Calculated properties

* Bi1 Mn1 O4 (Cmcm): LDA conventional cell volume (24 atoms) 268.4 Å³
* Bi1 Ge2 Sb1 Te5 (Cm): PBEsol volume of the conventional unit cell (Z = 2) 548.1 Å³
* Hf1 O8 Ti2 Zr1 (Pm): PBE volume of the conventional unit cell 227.7 Å³, number of formula units Z 1
* fcc gallium: r²SCAN unit cell volume 71.96 Å³, number of atoms in the cell 4